First-principles data

Task: estimate the GFN1-xTB (tight binding) result for Al₄InP₃As₂ in R3m.
Answer: unit cell volume (hexagonal axes) 672.6 Å³ and number of atoms in the cell 30

Q: What does PET-OMAD-S+D3(BJ) (machine-learned potential) give for CaSbAsO₆ in P312?
A: The unit cell volume (Z = 1) is 110.6 Å³.

Task: estimate the DFT-r2SCAN result for PtAl₃Mo₄ in Cmm2.
Answer: unit-cell volume 243.1 Å³ and number of atoms in the cell 16

Q: What does DFT-r2SCAN give for SrPbO3 in Pm-3m?
A: The conventional cell volume is 75.72 Å³ and the number of formula units Z is 1.

Task: estimate the PET-OMat-S (machine-learned potential) result for NbGe2 in I4/mmm.
Answer: unit cell volume (Z = 2) 100.1 Å³ and volume per atom 16.68 Å³

Task: estimate the DFT-HSE06 result for YScAs2O8 in I-4m2.
Answer: cell volume V 295.9 Å³ and number of formula units Z 2

Task: estimate the DFT-r2SCAN result for BiLa₃Se₃ in P2₁3.
Answer: unit cell volume 815.6 Å³ and number of atoms in the cell 28

Task: estimate the DFT-HSE06 result for Hf2ZnGa5 in Cmmm.
Answer: conventional cell volume 272.6 Å³, number of formula units Z 2 and volume per atom 17.04 Å³

Q: What does r2SCAN+U give for Mn₇CuLa₈O₂₄ in P4/mmm?
A: The conventional cell volume is 472.8 Å³ and the number of atoms in the cell is 40.

Q: What does r2SCAN+rVV10 give for LiTcO4 in P21/c?
A: The unit cell volume is 320.6 Å³ and the number of atoms in the cell is 24.

Task: estimate the r2SCAN+U+rVV10 result for CuI₂O₆ in P2₁/m.
Answer: unit cell volume (18 atoms) 253.3 Å³ and volume per atom 14.07 Å³

Q: What does PET-MAD-S 1.6+D3(BJ) (machine-learned potential) give for AgLi₂F₃ in P3̄m1?
A: The cell volume is 58.63 Å³ and the number of formula units Z is 1.

Q: What does mBEEF give for Pb₃HgSe₃Te in R3m?
A: The unit-cell volume (hexagonal axes, 24 atoms) is 817.8 Å³.

Task: estimate the DFT-PBEsol result for Sn₂CuAu in P3̄m1.
Answer: unit cell volume (4 atoms) 81.20 Å³ and volume per atom 20.30 Å³

Task: estimate the revTPSS result for PtCuWV in Pmmm.
Answer: cell volume 54.36 Å³, number of formula units Z 1 and volume per atom 13.59 Å³

Q: What does DFT-PBEsol give for Al₅P₂As₂Sb in R3m?
A: The conventional cell volume (hexagonal axes) is 689.8 Å³ and the number of formula units Z is 3.

Task: estimate the DFT-r2SCAN result for IrB3 in P63/mmc.
Answer: cell volume V 68.24 Å³ and number of formula units Z 2

Task: estimate the rigid-ion Morse (force field) result for GeSnO₄ in Pmn2₁.
Answer: cell volume 127.7 Å³ and number of formula units Z 2

Q: What does DFT-PBEsol give for K2CsOI in P4/mmm?
A: The unit cell volume is 165.2 Å³ and the number of formula units Z is 1.

Q: What does PET-MAD-S 1.6 (machine-learned potential) give for Al₂Ga₃InN₆ in Cm?
A: The cell volume V (24 atoms) is 280.7 Å³.

Q: What does r2SCAN+rVV10 give for Ba2TiTaS6 in P-3m1?
A: The volume of the unit cell is 230.2 Å³ and the number of formula units Z is 1.

Task: estimate the DFT-PBEsol result for HfGe₂SiO₈ in Cmm2.
Answer: unit cell volume 235.1 Å³, number of formula units Z 2 and volume per atom 9.795 Å³

Task: estimate the PET-OMAD-S (machine-learned potential) result for BeCdSn2P4 in I-4.
Answer: volume of the conventional unit cell 353.7 Å³ and number of atoms in the cell 16

Task: estimate the DFT-r2SCAN result for IrBa₂O₄ in I4/mmm.
Answer: cell volume (14 atoms) 214.8 Å³ and volume per atom 15.34 Å³

Task: estimate the MACE-MPA-0 (machine-learned potential) result for HfV₂Si in Fm3̄m.
Answer: volume of the unit cell (Z = 4) 238.4 Å³

Task: estimate the r2SCAN+rVV10 result for BeAg₂Ba₂S₄ in Fddd.
Answer: cell volume 1649 Å³, number of atoms in the cell 72 and volume per atom 22.90 Å³

Q: What does HSE06+D3 give for LuSbBr₆ in C2?
A: The unit-cell volume is 567.9 Å³, the number of atoms in the cell is 16 and the volume per atom is 35.49 Å³.

Q: What does optB88-vdW give for beta-TaNO in P2₁/c?
A: The unit-cell volume (Z = 4) is 130.3 Å³.

Task: estimate the DFT-HSE06 result for Ta₄Ti in R3̄m.
Answer: cell volume (hexagonal axes) 268.3 Å³ and number of formula units Z 3

Q: What does DFT-PBEsol give for GaCu₃Ni₃Ta in Pmmm?
A: The unit-cell volume (Z = 1) is 96.05 Å³ and the volume per atom is 12.01 Å³.

Task: estimate the rVV10 result for C14H10As4 in P-1.
Answer: unit cell volume 345.2 Å³ and number of atoms in the cell 28

Task: estimate the revTPSS result for L12 IrMn₃ in Pm3̄m.
Answer: volume of the unit cell (4 atoms) 48.64 Å³ and volume per atom 12.16 Å³